Simulation summary

r2SCAN+U run on monoclinic Mn2Ti2O7 [C2/m] finished: energy of formation = -2.60 eV per atom